Simulation summary

Compound & Symmetry & Theory & Volume of the conventional unit cell [Å³] & Number of formula units Z \\
\hline
Ge3 Si4 Sn1 & #8 & PET-OMAD-S (machine-learned potential) & 373.9 & 2 \\